First-principles data

When Cs3AuSe2 (#167) is calculated with r²SCAN+rVV10, the net magnetic moment is 0.00 μB/formula unit.
We ran r²SCAN+rVV10 on cesium dichloroiodate (#205) and found that its net magnetic moment is 0.00 μB/formula unit.